| Crystal | Space group | Theory | E_nonpolar − E_polar [meV per atom] | Ferroelectric switching barrier [meV per atom] |
|---|---|---|---|---|
| PbBiO(AsO4) | C2/m | r2SCAN, an upper bound | 0.0 | 0.0 |
| LiMnF3 | P3c1 | r2SCAN+U, an upper bound | -15.1 | 96.5 |